crystal, space group, functional, result
orthorhombic NaBaAs2, Pnma, r2SCAN+rVV10, NN As–As separation 2.61 Å; nearest-neighbour bond length d(Na–As) 2.86 Å; nearest-neighbour bond length d(Ba–As) 3.35 Å
tetragonal Rb2NiAuBr6, I4/mmm, r2SCAN+U+rVV10, nearest-neighbour bond length d(Ni–Br) 2.41 Å; nearest-neighbour bond length d(Au–Br) 2.56 Å; nearest-neighbour bond length d(Rb–Br) 3.68 Å
orthorhombic YRhIn2, Cmcm, r2SCAN, nearest-neighbour bond length d(Rh–In) 2.75 Å; nearest-neighbour bond length d(Y–Rh) 2.88 Å
monoclinic NbP4O12, C2/c, r2SCAN, nearest-neighbour bond length d(P–O) 1.44 Å; nearest-neighbour bond length d(Nb–O) 1.98 Å
monoclinic RhZn2Ga, P2_1/m, r2SCAN, NN Zn–Zn separation 2.42 Å; nearest-neighbour bond length d(Rh–Ga) 2.54 Å
rhombohedral LaCu9Ag2, R-3m, r2SCAN, NN Cu–Cu separation 2.42 Å; nearest-neighbour bond length d(Cu–Ag) 2.80 Å; nearest-neighbour bond length d(La–Cu) 2.89 Å
La3Y2, P-3m1, r2SCAN, nearest-neighbour bond length d(La–Y) 3.67 Å
orthorhombic Hf3Zr7, Immm, r2SCAN, nearest-neighbour bond length d(Hf–Zr) 2.84 Å; NN Zr–Zr separation 3.08 Å
hexagonal BaCa2Ga2Al3, P6_3/mmc, r2SCAN, nearest-neighbour bond length d(Ga–Al) 2.66 Å; nearest-neighbour bond length d(Ca–Ga) 3.17 Å; nearest-neighbour bond length d(Ba–Ga) 3.57 Å
tetragonal Sc5Ni2Ge, I4/mcm, r2SCAN, NN Ni–Ni separation 2.55 Å; nearest-neighbour bond length d(Sc–Ni) 2.67 Å; nearest-neighbour bond length d(Sc–Ge) 2.94 Å
rhombohedral KCu6Cl12, R-3, r2SCAN+rVV10, nearest-neighbour bond length d(Cu–Cl) 2.24 Å; nearest-neighbour bond length d(K–Cl) 3.34 Å
orthorhombic NaBiGeO4, Pnma, r2SCAN, nearest-neighbour bond length d(Ge–O) 1.73 Å; nearest-neighbour bond length d(Bi–O) 2.28 Å; nearest-neighbour bond length d(Na–O) 2.37 Å